First-principles data

According to derived from Berry phases for the Born charges (r2SCAN+U), MoYO3 (space group #62) has a largest principal value of Z*(Mo) of 3.53 e.